HSE06 gives the antimony 3d5/2 core state in SrMnSbF [P4/nmm] an EB referred to the valence-band maximum (VBM) of 524.39 eV.

r²SCAN+U predicts that the Ni 2p3/2 core level of La2NiO4 [Cmce] has an EB referred to the valence-band maximum (VBM) of 856.05 eV.

r²SCAN gives the magnesium 2p core state in MgScGaS4 (magnesium scandium gallium sulfide) [Pnma] (reference: magnesium, in space group 194) an EB referred to the valence-band maximum (VBM) of 49.71 eV, a BE shift of 0.21 eV, an initial-state contribution to the core-level shift of -1.24 eV and a screening contribution to ΔEB of 1.45 eV.

HSE06 predicts that the O 1s core level of GaAl3O6 [R-3] has an EB referred to the valence-band maximum (VBM) of 527.07 eV.